compound	symmetry	functional	ρλ along the worst axis [×10⁻¹⁶ Ω m²]
V5CAs3	P63/mcm	r2SCAN	28.6
Hf6AlBi2	P-62m	r2SCAN	215